Calculated properties

crystal, space group, theory, heat of formation [eV atom⁻¹]
AcRh, Fm-3m, DFT (r2SCAN), -0.6